Computed values

Sr3Mg2Sb4 in C2/m / r2SCAN+rVV10 / mean atomic volume 32 Å3/atom